DFT results

Calculations on FeIr₃ (Fmmm) with HSE06 (remark: doubtful) yield a largest normal-mode wavenumber at the simulation cell's Brillouin-zone center of 235.1 cm^-1.

With r²SCANh, of the electrons alone, at long wavelengths, we obtain for Ga₄SnO₈ (C2/m) a birefringence Δn of 0.077 and an index of refraction (n) of 1.865.

Calculations on SrAuIn6 (P4/mmm) with Ziman's formula (on r²SCAN's electron-phonon coupling, with PBEsol's spin-orbit correction) yield a relative increase in electron-phonon resistivity with temperature at 300 K in r²SCAN (spin-orbit correction included, if any) of 0.341 % per K.

Calculations on Y₄Sc₂C₃ (C2/m) with PBEsol yield a lowest optical-branch frequency at the BZ center (negative for an imaginary mode) of 125.7 cm^-1.

With r²SCAN+rVV10, we obtain for AsP₅ (Cm) a second-order elastic constant C11 of 42.2 GPa, a second-order elastic constant C12 of 8.2 GPa, a second-order elastic constant C13 of 2.9 GPa, a second-order elastic constant C22 of 182 GPa, a second-order elastic constant C23 of 34.2 GPa and a second-order elastic constant C33 of 54.8 GPa.

Calculations on Sr3PtSn2 (Pnma) with r2SCAN yield an average Sr Bader charge of 1.34 e, an average Pt Bader charge of -1.54 e and an average Sn Bader charge of -1.25 e.

Calculations on Na2ZnSiO4 (Pc) with r2SCAN yield a Fröhlich coupling constant α for electrons of 2.04, an electron-polaron binding energy Eb of 137 meV, an electron-polaron mass m_pol of 0.64 mₑ and an effective LO phonon energy ħω_LO of 65 meV.

With r²SCAN with spin–orbit coupling, we obtain for CsMnMo₂O₈ (C2/m) a m_orb(Mn) for M ∥ [1 −0.02 0.44] of -0.030 Bohr magnetons.

Calculations on Mg₂Te₃O₈ (C2/c) with HSE06 yield a calculated band gap Eg of 4.77 eV.

Calculations on AsF₄ (P1) with evGW0@r²SCAN yield a calculated band gap Eg of 9.02 eV.

Calculations on InSb₂Se₄Cl (C2/m) with r²SCAN+rVV10 yield a ΔE_hull of 0.0 meV per atom, a cohesive energy of 3.12 eV per atom, a calculated density of 5.43 g/cm3 and a DFT+SOC formation energy of -0.566 eV per atom.

Calculations on ZnB4O7 (Cmcm) with r2SCAN yield a Zn 3d orbital occupancy per atom of 10, a barycentre of the filled part of the Zn 3d band referenced to the valence band edge Ev of -4.14 eV, a B 2p orbital occupancy per atom of 1.1, a barycentre of the filled part of the B 2p band referenced to the valence band edge Ev of -6.28 eV, an O 2p orbital occupancy per atom of 5.0 and a barycentre of the filled part of the O 2p band referenced to the valence band edge Ev of -4.00 eV.

Calculations on the (110) surface of YBiTe (P4/nmm) with r²SCAN+rVV10 yield an E_surf of 0.67 J/m^2.

Calculations on the (001) surface of TiGa2 (I41/amd) (ending in Ga over Ti) with r2SCAN yield an E_vac − EF of 4.11 eV.

With r²SCAN with HSE06 band edges, we obtain for a nitrogen atom occupying an oxygen lattice site in Zr₃SiO₈ (I4̄2m) (site 8i at 0.2 0.2 0.42) a zero-phonon line for electron capture in charge state 0 of 3.76 eV, a relaxation energy for electron capture in charge state 0 of 1.35 eV, an average phonon energy ⟨ħω⟩ for electron trapping at a defect of charge 0 of 59 meV, a lower bound on the Huang–Rhys factor S for electron capture in charge state 0 of 22.7 and a free-to-bound emission peak (radiative electron capture, initial q = 0) of 2.42 eV.

With r2SCAN, we obtain for Zr₂Be₂Al (P4/mbm) a CIELAB lightness L* of 80, an a* of 1, a color parameter b* of 3 and a metric chroma C*ab of 3.